Calculations on p-type transport in BaCaZnTe3 (space group Cmcm, #63) with HSE06 + SOC yield a peak τ-scaled power factor σS²/τ at 300 K of 4.9 ×10¹⁰ W/(m K² s), a peak τ-scaled power factor σS²/τ at 600 K of 14 ×10¹⁰ W/(m K² s) and a peak τ-scaled power factor σS²/τ at 900 K of 24 ×10¹⁰ W/(m K² s).

Calculations on ZrNb2Si (space group Cmcm, #63) with r2SCAN meta-GGA yield an absorptive part of the interband relative permittivity at 0.5 eV of 46, an absorptive part of the interband relative permittivity at 0.75 eV of 43, an absorptive part of the interband relative permittivity at 1 eV of 37, an absorptive part of the interband relative permittivity at 1.25 eV of 30, an absorptive part of the interband relative permittivity at 1.5 eV of 31 and an absorptive part of the interband relative permittivity at 2 eV of 24.

Calculations on Pb4(BO3)2(SO4) (space group P21/c, #14) with rVV10 yield a cell length a of 6.939 Å, a lattice constant b of 16.124 Å, a c-axis length of 9.715 Å and a lattice parameter β of 110.64 °.

With r2SCAN meta-GGA, we obtain for Li4Ga3Si3O12Cl (space group P-43n) a Raman shift Δν̃ of the most intense peak of 552 cm^-1, an area % of the strongest Raman peak of 67, a scattering efficiency of the most intense Raman band of 66 ×10⁻⁹ per cm per sr, a Raman scattering efficiency dS/dΩ summed over all modes of 98 ×10⁻⁹ per cm per sr and a directionally averaged high-frequency permittivity of 2.52.